Computed values

Sc2O2Se (P-3m1) | r2SCAN meta-GGA | hole conductivity effective mass (directional harmonic mean): 0.504 m₀ | Voigt–Reuss–Hill shear modulus: 76.26 GPa | modulus of elasticity (Hill average): 193.0 GPa | c11: 225.7 GPa | c12: 92.31 GPa
CdO (P6_3/mmc) | r2SCAN meta-GGA | density: 6.871 g/cm³ | average nearest-neighbor distance: 2.242 Å | lattice constant a: 3.883 Å | cell length c: 4.753 Å | smallest separation between any cadmium atom and another atom: 2.242 Å [measured: CdO (cubic, Fm-3m): density = 8150 kg/m³ (298 K)]
SrAuP (P6_3/mmc) | r2SCAN meta-GGA | density of states at the Fermi energy including spin-orbit interaction: 0.05 per eV per atom
Pm-3m SmRh(110) on Fm-3m GeTe(110) | r2SCAN+rVV10 | minimum atom–atom distance between film and substrate: 2.46 Å | interface dipole: -1.19 eV